Co2Ge4Tm3 (#12) was studied in DFT (r2SCAN), where its plasma frequency equals 2.25 eV, its rms Fermi velocity equals 2.77 ×10⁵ m/s, its resistivity times mean free path equals 29.9 ×10⁻¹⁶ Ω m², its lowest plasma frequency equals 1.76 eV, its highest plasma frequency equals 2.58 eV and its resistivity times mean free path along best axis equals 24.1 ×10⁻¹⁶ Ω m².

Within r2SCAN with HSE06 band edges, GaN(10-10) contacted by Yb (remark: this method failed its lab check) is found to have an electron barrier of 0.78 eV and a hole barrier of 2.37 eV.

Within DFT (r2SCAN), Ge2IrRuY (#119) is found to have an electrons per atom (filled shells, Y 4d) of 2.0, a band centre from the Fermi level (filled shells, Y 4d) of -2.82 eV, an electrons per atom (filled shells, Ru 4d) of 7.5, a band centre from the Fermi level (filled shells, Ru 4d) of -2.44 eV, an electrons per atom (filled shells, Ir 5d) of 8.1 and a band centre from the Fermi level (filled shells, Ir 5d) of -3.27 eV.

Within DFT (r2SCAN), Ca2LaRh2 (#71) is found to have an elastic constant (C11) of 118 GPa, an elastic constant (C12) of 69.4 GPa, an elastic constant (C13) of 47.3 GPa, an elastic constant (C22) of 103 GPa, an elastic constant (C23) of 21.7 GPa and an elastic constant (C33) of 55.1 GPa.